DFT results

DFT (LDA) predicts that CuPt-ordered InGaAs2 in R3m has a volume of the unit cell (hexagonal axes) of 299.0 Å³, a number of atoms in the cell of 12 and a volume per atom of 24.92 Å³. DFT-r2SCAN gives the barium gold ruthenium oxide BaAuRuO₅ in #74 a unit cell volume (32 atoms) of 457.3 Å³ and a volume per atom of 14.29 Å³. DFT (LDA) gives the mercury zinc telluride HgZnTe₂ in #122 a unit cell volume of 475.1 Å³ and a number of formula units Z of 4. DFT-PBEsol gives beta-Ga2Se3 in Cc a cell volume V of 489.3 Å³, a number of atoms in the cell of 20 and a volume per atom of 24.47 Å³. DFT-r2SCAN predicts that the platinum germanide Pt₂Ge in #194 has a volume of the conventional unit cell of 101.3 Å³ and a number of atoms in the cell of 6. DFT-r2SCAN predicts that the lead tin fluoride PbSn₂F₆ in #2 has a volume of the conventional unit cell of 170.7 Å³ and a number of formula units Z of 1. PBE+U predicts that Li₂GdZn₉ intermetallic in #12 has a unit-cell volume (48 atoms) of 764.2 Å³. r2SCAN+rVV10 gives the thallium praseodymium mercury telluride TlPrHgTe₃ in #63 a cell volume V (24 atoms) of 809.3 Å³. r2SCAN+rVV10 predicts that C10H10Cl4I2N2O2U in C2/m has a volume of the conventional unit cell (62 atoms) of 925.7 Å³. DFT-PBEsol gives Ba4Zr3S10 in I4/mmm a unit cell volume (Z = 2) of 869.2 Å³. DFT-r2SCAN gives the francium potassium mercury fluoride Fr₃KHg₂F₉ in #164 a conventional cell volume of 306.0 Å³ and a number of formula units Z of 1. DFT-r2SCAN predicts that Hf6N in Pmma has a conventional cell volume (14 atoms) of 274.3 Å³ and a volume per atom of 19.59 Å³. BEEF-vdW gives anti-CdI2-type Ti₂O a volume of the unit cell (Z = 1) of 37.11 Å³ and a volume per atom of 12.37 Å³. DFT-r2SCAN gives Gd₂CN₂O₂ in #164 a unit-cell volume (Z = 1) of 101.7 Å³ and a volume per atom of 14.53 Å³. r2SCAN+rVV10 predicts that C₃H₈NO₅P in #14 has a unit cell volume (Z = 4) of 627.8 Å³. OFR2 predicts that Ge₃Se₅O in #1 has a unit cell volume of 219.3 Å³ and a number of formula units Z of 1. DFT-PBEsol predicts that the vanadium oxide V₂O₅ in #51 has a cell volume V (Z = 2) of 158.7 Å³ and a volume per atom of 11.33 Å³. LAK gives MgNbRuNi intermetallic in #216 a unit cell volume (16 atoms) of 242.1 Å³. DFT-r2SCAN predicts that Pb3O4 in P42/mbc has a unit cell volume of 527.2 Å³ and a number of atoms in the cell of 28. DFT-r2SCAN gives the potassium lutetium selenide KLuSe₂ in #164 a unit-cell volume (4 atoms) of 112.9 Å³. PET-MAD-S 1.6 (machine-learned potential) gives the cesium thallium fluoride CsTlF₃ in #225 a unit cell volume of 875.0 Å³ and a number of formula units Z of 8. r2SCAN+U predicts that the calcium yttrium manganese oxide CaY₆Mn₅O₁₈ in #4 has a volume of the unit cell of 698.4 Å³ and a number of atoms in the cell of 60. rev-vdW-DF2 gives GaB₂N₃ in #38 a unit-cell volume (24 atoms) of 248.1 Å³. DFT-PBEsol predicts that Al₂AsP in #160 has a unit cell volume (hexagonal axes) of 519.9 Å³ and a number of atoms in the cell of 24.